First-principles data

## CsRbLi2Hg2Te4 (space group Cmm2)
RS-DDH results
theoretical smallest direct gap: 2.869 eV

## GeGaF5 (space group C2/c)
HSE results
theoretical smallest direct gap: 5.644 eV
median energy of the optical transitions: 10.56 eV

## (001)-oriented SiSn surface (space group P4322), 4.5 Å film, hydrogen-capped
GW (G₀W₀@r2SCAN) results
theoretical smallest direct gap: 4.240 eV

## (100)-oriented Mg3ZnO4 surface (space group P4/nmm), 7.5 Å film
PBEsol+D3(BJ) results
theoretical smallest direct gap: 1.091 eV